First-principles data

LuBiRu2O7 (Fd-3m), random alloy
functional: r²SCAN
volume: 12.1 Å³/atom

Al<sub>2</sub>AuRh (Cm, #8)
functional: r²SCAN
plasma frequency: 3.82 eV
rms Fermi velocity: 5.34 ×10⁵ m/s
resistivity times mean free path: 19.4 ×10⁻¹⁶ Ω m²
lowest plasma frequency: 2.79 eV
highest plasma frequency: 4.42 eV
resistivity times mean free path along best axis: 13.9 ×10⁻¹⁶ Ω m²

MgZnRhO4 (Imma), Ir substituting for Rh, 1 in 4
functional: r2SCAN+rVV10
density of states within about 0.4 eV of the Fermi level: 0.332 states/eV per atom
spin polarisation near the Fermi level: -62.73 %
net spin moment of the cell: 3.996 μB
largest spin moment on one atom: 0.842 μB

Ag<sub>3</sub>Cl<sub>2</sub>F<sub>6</sub>Tl (C2/m, #12)
functional: r²SCAN
field gradient Vzz (Tl): 20.4 ×10²¹ V/m²
field gradient's asymmetry (Tl): 0.10
field gradient Vzz (Cl): -17.3 ×10²¹ V/m²
field gradient's asymmetry (Cl): 0.64
quadrupole coupling size (Cl): 34.3 MHz
highest NQR line (Cl): 18.3 MHz

titanium(IV) sulfide (TiS<sub>2</sub>) (Cmce, #64), temperature: 600, bands: hse06, doping: 21
functional: Boltzmann transport at a constant relaxation time (r2SCAN's bands fitted to HSE06's, with spin-orbit coupling)
Seebeck coefficient with 10²¹ electrons per cm³ at 600 K from the bands alone: -146 μV/K
conductivity mass with 10²¹ electrons per cm³ at 600 K: 0.76 mₑ
complexity factor with 10²¹ electrons per cm³ at 600 K: 7.5
peak power factor with electrons at 600 K for 10 fs: 78.5 μW/(cm K²)
peak power factor with electrons at 600 K for 10 fs along the best axis: 129.1 μW/(cm K²)
ratio of the best axis's peak power factor with electrons at 600 K to the worst axis's at that doping: 47.4

CoTaTi<sub>4</sub> (Cmmm, #65)
functional: r²SCAN
interband ε2 (3 eV): 17
interband ε2 (5 eV): 9.1

Br<sub>2</sub>CsSe<sub>4</sub>Tc<sub>3</sub> (P2<sub>1</sub>/c, #14)
functional: r2SCAN+rVV10
distance to the next valence band: 0.00 eV

InMgS<sub>4</sub>Y (Imma, #74), hole carriers
functional: r2SCAN + spin-orbit coupling
remark: The undoped crystal's own electrons and holes change the coefficient by 10 μV/K or more up to 10¹⁸ per cm³ at 900 K, and the second set's often at heavier doping and lower temperature too. Those values hang on the gap, and on giving electrons and holes the same relaxation time. r2SCAN usually makes a gap too narrow. HSE06 gives these bands a gap of 1.69 eV
Seebeck coefficient at 300 K (doping 1e+18 per cm³): 582 μV/K
Seebeck coefficient at 300 K (doping 1e+19 per cm³): 387 μV/K
Seebeck coefficient at 300 K (doping 1e+20 per cm³): 208 μV/K
Seebeck coefficient at 300 K (doping 1e+21 per cm³): 83 μV/K

Ni4InSn2Sb (Pmm2)
functional: N12
energy of formation: -0.33 eV/atom

HfSn<sub>2</sub> (Cmcm, #63), -0.75% (001) biaxial strain
functional: GGA-PBEsol
lowest optical phonon at the zone centre (negative if imaginary): 62.25 cm⁻¹

amorphous Ta50Ti42Nb8 oxide
functional: r2SCAN+rVV10
remark: a learned potential made the glass
density: 5.96 g/cm³

CSe<sub>5</sub>Y<sub>6</sub> (C2/m, #12)
functional: r²SCAN
nearest neighbours (Y–C): 2.53 Å
nearest neighbours (Y–Se): 2.86 Å

PtAg5Zn6 (Immm)
functional: r²SCAN
interband ε2 (3 eV): 8.8
interband ε2 (5 eV): 3.9

AgCl<sub>6</sub>Li<sub>2</sub>Rh (R3, #146)
functional: r²SCAN
electron mass (in the ab plane): 2.9 m_e
electron mass (along c): 1.6 m_e

PO2 (P21/m)
functional: r2SCAN+rVV10
layer thickness between outermost nuclei: 2.73 Å
layer spacing in the crystal: 5.03 Å
shortest contact between layers: 3.12 Å

Br<sub>12</sub>La<sub>7</sub>Sb (R-3, #148)
functional: r2SCAN+rVV10
electrons per atom (filled shells, Sb 5p): 3.4
band centre from the Fermi level (filled shells, Sb 5p): -2.79 eV
electrons per atom (filled shells, Br 4p): 5.3
band centre from the Fermi level (filled shells, Br 4p): -5.10 eV